formula	space group	theory	remark	θ_D [K]
CaFe4Sb12	#204	B3LYP	perhaps far from converged in the k-mesh	284